First-principles data

Task: estimate the DFT-r2SCAN result for the (10-11) surface of Pd7P3 (space group R-3) (ending in Pd over P).
Answer: surface relaxation Δz of the outer Pd atoms (relative to the slab center, outward positive) -0.17 Å

Q: What does r2SCAN+rVV10 give for the (021) surface of Y5Fe2Te2 (space group Cmcm) (ending in Y over Y and YTe)?
A: The surface relaxation Δz of the outer Y atoms (relative to the slab center, outward positive) is -0.18 Å.